First-principles data

Within DFT (PBEsol), PtCu2Zn3 (space group P4/mmm) is found to have an elastic constant C33 of 154.5 GPa, an elastic constant C44 of 100.2 GPa, a Poisson's ratio (Hill) of 0.356, a polycrystalline P-wave velocity of 4.429 km/s, a polycrystalline transverse sound velocity of 2.097 km/s and a Debye temperature from elastic wave velocities of 299.5 K.
Within r2SCAN+rVV10, K3Pr2TbSe6 (space group C2/m) is found to have a b-axis electron effective mass of 0.47 m_e, an electron effective mass along a of 0.47 m_e and a conduction-band effective mass normal to the (001) plane of 0.72 m_e.
Within r2SCAN+rVV10, C₃H₉Li₂NO₇S (space group P1̄, #2) is found to have an electron effective mass at 2° from the a axis of 5.3 m_e and an electron mass 7° off the [011] direction of 39 m_e.
Within r2SCAN with HSE06 band edges, substitutional niobium on the hafnium site in sodium hafnium fluoride Na₅Hf₂F₁₃ (space group C2/m, #12) is found to have a 300 K emission peak width (FWHM) for capture of a VBM hole by the 0 charge state of 0.81 eV.